crystal  symmetry  case  functional  result  measured
Mn2CdO3  Immm, orthorhombic  -  r2SCAN+U  volumetric mass density 6.39 g/cm³; energy relative to the most stable decomposition products 24 meV/atom  -
WTiC2  P63/mmc, hexagonal  -  DFT (PBEsol)  volumetric mass density 10.67 g/cm³; density of states at the Fermi level 0.10 per eV per atom  -
CaNpNi8B2  P6/mmm  -  DFT (r2SCAN)  volumetric mass density 8.79 g/cm³; energy relative to the most stable decomposition products -25 meV/atom; cohesive energy per atom 5.02 eV per atom; density of states at the Fermi level 0.42 per eV per atom  -
half-Heusler BiMgLi  -  -  DFT (r2SCAN)  volumetric mass density 5.13 g/cm³; cohesive energy per atom 2.40 eV per atom  -
ZnNa2Cl4  Fd-3m, cubic  -  r2SCAN+rVV10  volumetric mass density 2.63 g/cm³; energy relative to the most stable decomposition products 15 meV/atom; cohesive energy per atom 3.15 eV per atom  -
BeOsV2  Ama2, orthorhombic  -  DFT (r2SCAN)  volumetric mass density 10.29 g/cm³; cohesive energy per atom 5.62 eV per atom; density of states at the Fermi level 0.63 per eV per atom  -
Cu2LiPS4  I-4, tetragonal  no spin  DFT (r2SCAN)  volumetric mass density 3.45 g/cm³; cohesive energy per atom 3.66 eV per atom  -
Pt2ScPr2  R-3, rhombohedral  -  DFT (r2SCAN)  volumetric mass density 9.60 g/cm³; energy relative to the most stable decomposition products 30 meV/atom; density of states at the Fermi level 0.97 per eV per atom  -
Au2Cu3O6  C2, monoclinic  -  DFT (r2SCAN)  volumetric mass density 8.22 g/cm³; energy relative to the most stable decomposition products 34 meV/atom; cohesive energy per atom 3.70 eV per atom  -
Sn2SeO3  R-3m  -  DFT (r2SCAN)  volumetric mass density 5.895 g/cm³; average nearest-neighbor distance 2.203 Å; a 6.855 Å; c lattice constant 15.13 Å; average nearest-neighbor distance around Se (CN = 3) 2.653 Å  -
ScSrLiF6  P321, trigonal  -  DFT (r2SCAN)  volumetric mass density 3.34 g/cm³; energy relative to the most stable decomposition products 61 meV/atom; cohesive energy per atom 5.38 eV per atom  -
Al5IrY3  P-62m, hexagonal  -  DFT (r2SCAN)  volumetric mass density 5.34 g/cm³; energy relative to the most stable decomposition products 18 meV/atom; cohesive energy per atom 4.89 eV per atom; density of states at the Fermi level 0.35 per eV per atom  -
Ni3LiO6  C2/m, monoclinic  -  r2SCAN+U  volumetric mass density 4.65 g/cm³; energy relative to the most stable decomposition products 60 meV/atom  -
As2Cl6O  Cm, monoclinic  -  r2SCAN+rVV10  volumetric mass density 2.32 g/cm³; energy relative to the most stable decomposition products 40 meV/atom; cohesive energy per atom 2.70 eV per atom  -
IrCuS2  Pnma, orthorhombic  -  DFT (r2SCAN)  volumetric mass density 8.25 g/cm³; energy relative to the most stable decomposition products 108 meV/atom; cohesive energy per atom 4.56 eV per atom  -
Mn2B  P4/mmm  -  DFT (r2SCAN)  volumetric mass density 5.61 g/cm³; energy relative to the most stable decomposition products 334 meV/atom; cohesive energy per atom 4.19 eV per atom; density of states at the Fermi level 0.45 per eV per atom  Mn2B (phase not stated): density 7.2 g/cm³
La3WN5  I4/mcm  -  r2SCAN+rVV10  volumetric mass density 7.91 g/cm³; energy relative to the most stable decomposition products -22 meV/atom; cohesive energy per atom 6.51 eV per atom  -
LiGeBr3  Pnma, orthorhombic  -  r2SCAN+rVV10  volumetric mass density 4.19 g/cm³; cohesive energy per atom 3.05 eV per atom  -
SrPt3Ge2  P6/mmm  -  DFT (r2SCAN)  volumetric mass density 12.11 g/cm³; cohesive energy per atom 5.14 eV per atom; density of states at the Fermi level 0.69 per eV per atom  -
NaBH4  Cc, monoclinic  -  DFT (PBE)  volumetric mass density 0.98 g/cm³; cohesive energy per atom 3.06 eV per atom  NaBH4 (phase not stated): density 1.07 g/cm³ (298 K, cubic crystals)
Ni6Mg2B  Fm-3m, cubic  -  DFT (r2SCAN)  volumetric mass density 6.79 g/cm³; energy relative to the most stable decomposition products 6 meV/atom; cohesive energy per atom 4.40 eV per atom; density of states at the Fermi level 0.78 per eV per atom  -
PaBaKO4  P4/mmm, tetragonal  -  DFT (r2SCAN)  volumetric mass density 5.98 g/cm³; energy relative to the most stable decomposition products 29 meV/atom; cohesive energy per atom 6.16 eV per atom  -
CaNiGe2  Cmcm  -  DFT (r2SCAN)  volumetric mass density 5.56 g/cm³; energy relative to the most stable decomposition products -12 meV/atom; cohesive energy per atom 4.19 eV per atom; density of states at the Fermi level 0.42 per eV per atom  -
TaInYb2O6  R3, rhombohedral  -  r2SCAN+U  volumetric mass density 9.47 g/cm³; energy relative to the most stable decomposition products 128 meV/atom  -
LaKO2  R-3m, rhombohedral  -  DFT (r2SCAN)  volumetric mass density 4.69 g/cm³; energy relative to the most stable decomposition products -112 meV/atom; cohesive energy per atom 5.48 eV per atom  density 4.72 g/cm³ (α-NaFeO2 type, X-ray density)
Cr2CsS2F  P4/mmm, tetragonal  -  r2SCAN+rVV10  volumetric mass density 4.20 g/cm³; energy relative to the most stable decomposition products 246 meV/atom; cohesive energy per atom 3.93 eV per atom; density of states at the Fermi level 0.61 per eV per atom  -
chalcopyrite InLiS2  -  -  DFT (r2SCAN)  volumetric mass density 3.38 g/cm³; energy relative to the most stable decomposition products -62 meV/atom; cohesive energy per atom 3.60 eV per atom  InLiS2 (orthorhombic, Pna21): density 3.54 g/cm³
MnFeCoNi  F-43m  -  DFT (r2SCAN)  volumetric mass density 7.95 g/cm³; cohesive energy per atom 4.51 eV per atom; density of states at the Fermi level 0.554 per eV per atom  -
Bi3TeBr  R3m, rhombohedral  -  rev-vdW-DF2  volumetric mass density 7.77 g/cm³; density of states at the Fermi level 0.02 per eV per atom  -
YNiO3  Pnma  -  DFT (r2SCAN)  volumetric mass density 6.18 g/cm³; energy relative to the most stable decomposition products -52 meV/atom  -
V2Cr2N5  I4/mmm, tetragonal  -  DFT (r2SCAN)  volumetric mass density 5.47 g/cm³; energy relative to the most stable decomposition products 142 meV/atom; cohesive energy per atom 5.32 eV per atom; density of states at the Fermi level 0.48 per eV per atom  -
CsCl-type USb  -  -  DFT (r2SCAN)  volumetric mass density 11.25 g/cm³; energy relative to the most stable decomposition products 150 meV/atom; cohesive energy per atom 4.58 eV per atom; density of states at the Fermi level 0.25 per eV per atom  USb (Fm-3m): cohesive energy 4.82 eV per atom (heats of formation); USb (NaCl type, Fm-3m): density 9.98 g/cm³